orthorhombic intermetallic Zr6CoRh2 in Amm2 by DFT (r2SCAN) → width of hyperbolic range 0.00 eV, mean interband ε2 from 800 to 2500 nm 57
M'-YTaO4 in P2/c, In substituting for Ta, 1 in 4 by DFT (PBEsol) → net spin moment of the cell 2 μB, largest spin moment on one atom 0.505 μB
tetragonal calcium gold zinc germanide (CaAuZn2Ge) in I4mm, neutral vacant zinc site (Va_Zn), 25 atoms per supercell, pure elements as reference by rev-vdW-DF2 (remark: doubtful: it includes the strain energy of another functional's geometry) → formation energy 1.1 eV
Sr2SnAs2 in P4/mbm by r2SCAN+rVV10 → electrons per atom (filled shells, As 4p) 4.1, band centre from the Fermi level (filled shells, As 4p) -3.10 eV
rhombohedral aluminum vanadium oxide (Al3VO7) in R3m by DFT (PBEsol) → hole mass (harmonic mean over directions) 2.008 m_e
monoclinic cobalt chromium selenide (CoCr2Se4) in C2/m, for T = 600 K by DFT (r2SCAN) → lattice thermal conductivity (a) 1.3 W/(m K), lattice thermal conductivity (b) 1.9 W/(m K), lattice thermal conductivity (c) 1.9 W/(m K)
monoclinic Au2GeO3 in Cc by DFT (r2SCAN) → lowest optical phonon at the zone centre (negative if imaginary) 43.62 cm⁻¹
orthorhombic strontium calcium titanium oxide (SrCaTi2O6) in Pmc21, n-type conduction by HSE06 with spin–orbit coupling → Seebeck coefficient at 300 K (doping 1e+18 per cm³) -552 μV/K, Seebeck coefficient at 300 K (doping 1e+19 per cm³) -360 μV/K, Seebeck coefficient at 300 K (doping 1e+20 per cm³) -205 μV/K, Seebeck coefficient at 300 K (doping 1e+21 per cm³) -96 μV/K
orthorhombic intermetallic Rh3Zn2Ga in Cmmm by DFT (r2SCAN) → computed band gap 0.0 eV
hexagonal BaZnOTe in P63mc, n-type conduction by HSE06 with spin–orbit coupling → highest power factor over relaxation time (with a coefficient of at least 100 microvolt per K, 300 K) 5.6 ×10¹⁰ W/(m K² s), highest power factor over relaxation time (with a coefficient of at least 100 microvolt per K, 600 K) 34 ×10¹⁰ W/(m K² s)
long-period superstructure ε-Cu3Sn, inner-shell 2p electrons of Cu atoms, reference: copper, in space group 225 by DFT (r2SCAN) → binding energy from the Fermi level 933.24 eV, binding energy shift 0.54 eV, initial state part of the shift 0.32 eV, screening part of the shift 0.23 eV
monoclinic potassium thallium iron chloride (K3TlFe2Cl9) in Cm by r2SCAN+U+rVV10 → hole mass (at 22° from [101]) 8.5 m_e, hole mass (at 8° from [10−1]) 24 m_e, hole mass (along b) 27 m_e
tetragonal intermetallic CaCuAu3 in I4mm by DFT (r2SCAN) → resistivity times mean free path along worst axis 16.8 ×10⁻¹⁶ Ω m²
Y2Mg5 in Ibam by DFT (r2SCAN) → permittivity at 633 nm (ε1) -11, permittivity at 633 nm (ε2) 12
orthorhombic yttrium rhodium telluride (Y7Rh2Te2) in Imm2 by DFT (r2SCAN) → states at Fermi level with spin-orbit coupling 0.66 per eV per atom
BaAg2Cl8 in I422 by r2SCAN+rVV10 → electron mass (in the ab plane) 1.4 m_e, electron mass (along c) 0.60 m_e
tetragonal chromium tin vanadium oxide (CrSnVO6) in P42nm by r2SCAN+U → vibrational free energy (50 K) 73 meV/atom, vibrational free energy (100 K) 72 meV/atom, vibrational free energy (200 K) 66 meV/atom, vibrational free energy (298 K) 53 meV/atom, vibrational free energy (600 K) -22 meV/atom, vibrational free energy (1000 K) -177 meV/atom
hexagonal strontium tantalum oxide (SrTa4O11) in P6322 by DFT (r2SCAN) → mean on site force constant (Sr) 133 N/m, mean on site force constant (Ta) 486 N/m, mean on site force constant (O) 241 N/m
monoclinic intermetallic Nb3WMo in C2/m by DFT (r2SCAN) → states at the Fermi level per eV per atom of its element (Nb 4d) 0.68, states at the Fermi level per eV per atom of its element (W 5d) 0.48, states at the Fermi level per eV per atom of its element (Mo 4d) 0.45
triclinic SeOF in P1 by r2SCAN+rVV10 → computed layer band gap 2.49 eV
trigonal barium iron aluminum fluoride (Ba2Fe2AlF11) in P32 by hybrid DFT (HSE06) → sizes of the largest moments within atomic spheres (Fe) 3.42 μB
Ba3NiTe4 in Pmmm by DFT (r2SCAN) → computed band gap 0.0 eV
rhombohedral ScAm(BO3)2 in R-3 by hybrid DFT (HSE06) → computed least direct gap 3.23 eV
triclinic Cu3AsO6 in P-1 by DFT (r2SCAN) → formation energy -0.9 eV per atom
orthorhombic lithium niobium oxide (LiNbO3) in Pnma by DFT (r2SCAN) → shear modulus 103 GPa, Young's modulus 239 GPa, Poisson ratio 0.16, density 4.66 g/cm³, hydrostatic bulk modulus 115 GPa, universal anisotropy index 0.54; vs experiment: LiNbO3 (R3c): Young's modulus 170 GPa, Poisson's ratio 0.25; LiNbO3 (trigonal 3m, R3c): density 4.64 g/cm³ (single crystal); LiNbO3 (trigonal, R3c): shear modulus 66.86 GPa (single crystal, 298 K, Hill average of single-crystal constants, adiabatic, ultrasonic pulse), bulk modulus 117.38 GPa (single crystal, 298 K, Hill average of single-crystal constants, adiabatic, ultrasonic pulse)
orthorhombic CaNbO2N in Pmc21, n-type conduction by r2SCAN with spin–orbit coupling → Seebeck coefficient at 300 K (doping 1e+18 per cm³) -644 μV/K, Seebeck coefficient at 300 K (doping 1e+19 per cm³) -447 μV/K, Seebeck coefficient at 300 K (doping 1e+20 per cm³) -259 μV/K, Seebeck coefficient at 300 K (doping 1e+21 per cm³) -102 μV/K
Ni3O4 in Cmmm by r2SCAN+U → rms displacement at 298 K (Ni, a) 0.061 Å, rms displacement at 298 K (Ni, b) 0.061 Å, rms displacement at 298 K (Ni, c) 0.055 Å, rms displacement at 298 K (O, a) 0.068 Å, rms displacement at 298 K (O, b) 0.065 Å, rms displacement at 298 K (O, c) 0.064 Å
trigonal intermetallic SrMgAg2Zn2 in P-3m1 by DFT (r2SCAN) → states at the Fermi level per eV per atom of its element (Sr 4d) 0.59, states at the Fermi level per eV per atom of its element (Ag 4d) 0.030, states at the Fermi level per eV per atom of its element (Zn 3d) 0.004
Sc4SiPS2, (100) film, about 10 Å thick by hybrid DFT (HSE06) → work function 3.6 eV
huntite-type TbGa3(BO3)4 by DFT (r2SCAN) → mean Bader charge (Tb) 2.29 e, mean Bader charge (Ga) 2.09 e, mean Bader charge (B) 2.43 e, mean Bader charge (O) -1.52 e
Co5FeO12 in C2/m by r2SCAN+U+rVV10 → hole mass (at 2° from a) 2.3 m_e, hole mass (along b) 3.1 m_e, hole mass (at 2° from the normal to the ab plane) 4.5 m_e
tetragonal Ba4AsP2 in I-42d by r2SCAN+rVV10 (remark: metallic, and in good metals electrons carry most of the heat) → bulk over shear modulus 2.50, longitudinal sound speed 3.39 km/s, transverse sound speed 1.73 km/s, mean sound speed 1.94 km/s, Debye temperature 179 K, minimum lattice thermal conductivity 0.37 W/(m K)